First-principles data

[r²SCAN+rVV10 with HSE06 band edges] tetragonal YPO4(100)/zircon-type ZrSiO4(100): valence offset (film less substrate) = -0.0446 eV, conduction offset (film less substrate) = 1.34 eV
[r²SCAN+rVV10 with HSE06 band edges] monoclinic ScAl3N4(010) [wurtzite (11-20)]/trigonal MgBr2(0001): valence offset (film less substrate) = 2.04 eV, conduction offset (film less substrate) = 1.62 eV
[r²SCAN+rVV10 with HSE06 band edges] cubic CdTe(111)B/hexagonal MoTe2(0001): valence offset (film less substrate) = 0.324 eV, conduction offset (film less substrate) = 0.407 eV [measured: the interface of MoTe2 with CdTe (zincblende): valence band offset 0.03 eV (MoTe2's edge is the higher, textured CdTe(111) film on MoTe2(0001), photoemission)]
[r²SCAN+rVV10 with HSE06 band edges] cubic La2O3(110)/cubic MgAl2O4(110): valence offset (film less substrate) = 1.30 eV, conduction offset (film less substrate) = -1.06 eV
[r²SCAN+rVV10 with HSE06 band edges] orthorhombic AgCuS(010)/rhombohedral NaYS2(10-14): valence offset (film less substrate) = -0.165 eV, conduction offset (film less substrate) = -2.22 eV
[r²SCAN+rVV10 with HSE06 band edges] cubic RuSi(110)/cubic GaN(110): valence offset (film less substrate) = 1.91 eV, conduction offset (film less substrate) = -0.40 eV
[HSE06] tetragonal CuGaTe2(110)/chalcopyrite CuAlTe2(110): valence offset (film less substrate) = 0.24 eV
[r²SCAN+rVV10 with HSE06 band edges] rhombohedral InSe(0001)/scheelite-type ZrGeO4(001): valence offset (film less substrate) = 3.09 eV, conduction offset (film less substrate) = -1.61 eV